{"compound": "monoclinic ZrS3(001)/bixbyite Lu2O3(110) interface", "method": "r2SCAN+rVV10 with HSE06 band edges", "valence band lineup (film measured from the substrate) [eV]": -0.559, "conduction band lineup (film measured from the substrate) [eV]": -4.31}
{"compound": "Cu2Si", "space_group": "Cmcm", "method": "DFT-r2SCAN", "mean net atomic charge of Cu from Bader analysis [e]": -0.02, "mean net atomic charge of Si from Bader analysis [e]": 0.04}
{"compound": "Ti3Fe5P4", "space_group": "Pm, no. 6", "method": "DFT-r2SCAN", "C11 [GPa]": 296, "C12 [GPa]": 121, "C13 [GPa]": 74.9, "C22 [GPa]": 286, "C23 [GPa]": 121, "C33 [GPa]": 328}
{"compound": "K4TcO4", "space_group": "C2/m, no. 12", "method": "DFT-HSE06", "maximum absolute local magnetic moment on Tc (atomic-sphere integration) [μB]": 0.48}
{"compound": "β-Fe2O3", "system": "temp. 600 K", "method": "r2SCAN+U", "50% quantile of the κ_L-weighted phonon frequency distribution [1/cm]": 73, "90% quantile of the κ_L-weighted phonon frequency distribution [1/cm]": 179}
{"compound": "SnP2N4", "space_group": "Cmm2, no. 35", "method": "DFT-r2SCAN", "c_V(298 K) [J/(g K)]": 0.436}
{"compound": "Y2PdAg3", "space_group": "Pmm2, no. 25", "method": "DFT-r2SCAN", "K_0 [GPa]": 76}
{"compound": "Sr6Rh2Ag(11-20) surface", "space_group": "P-31m, no. 162", "system": "film thickness 3.7 Å", "method": "DFT-PBEsol", "electron work function [eV]": 2.5}
{"compound": "PuTiCl6", "space_group": "C2/m, no. 12", "method": "DFT-HSE06", "calculated energy band gap [eV]": 2.5}
{"compound": "CaCoFeGe2", "space_group": "I-4m2", "method": "DFT-PBEsol", "heat of formation [eV per atom]": -0.4}
{"compound": "Co3RhGa4", "space_group": "Pmmm, no. 47", "method": "DFT-r2SCAN", "Ga 4p orbital occupancy per atom": 2.3, "barycentre of the filled part of the Ga 4p band referenced to the Fermi energy [eV]": -4.63}
{"compound": "La2Ni4AlP3", "space_group": "P-4m2, no. 115", "method": "DFT-r2SCAN", "Al 3p orbital occupancy per atom": 2.1, "P 3p orbital occupancy per atom": 3.8, "barycentre of the filled part of the P 3p band referenced to the Fermi energy [eV]": -4.26}
{"compound": "TaRe3Co8B4", "space_group": "Pm, no. 6", "method": "DFT-r2SCAN", "V/N [Å³ per atom]": 10}
{"compound": "SrPdGa2Ge", "space_group": "Cmcm, no. 63", "method": "DFT-r2SCAN", "reflectance at 450 nm [%]": 50, "reflectance at 550 nm [%]": 50, "reflectance at 633 nm [%]": 52, "reflectance at 650 nm [%]": 53}
{"compound": "La2PdCuGe2", "space_group": "P-6m2, no. 187", "method": "DFT-r2SCAN", "Cu 3d orbital occupancy per atom": 9.7, "barycentre of the filled part of the Cu 3d band referenced to the Fermi energy [eV]": -2.91, "Ge 4s orbital occupancy per atom": 1.4, "barycentre of the filled part of the Ge 4s band referenced to the Fermi energy [eV]": -8.27, "Ge 4p orbital occupancy per atom": 3.2, "barycentre of the filled part of the Ge 4p band referenced to the Fermi energy [eV]": -1.95}
{"compound": "Nb4W2Ge3C3", "space_group": "C2/c, no. 15", "method": "DFT-r2SCAN", "free-carrier plasma frequency [eV]": 3.57, "root-mean-square Fermi velocity [×10⁵ m/s]": 3.81, "bulk resistivity × electron mean free path [×10⁻¹⁶ Ω m²]": 15.8, "lowest plasma frequency ω_p [eV]": 3.28, "max. plasma freq. [eV]": 3.77, "electrical resistivity times electron mean free path (ρ·λ) for transport along the best axis [×10⁻¹⁶ Ω m²]": 14.3}